DFT results

compound & space group & method & surface energy γ (RPA) [J/m2] \\
\hline
Ge1 Hf1 Se1 & P4/nmm, tetragonal & RPA on RPBE's orbitals, for r2SCAN's lowest face & 0.54 \\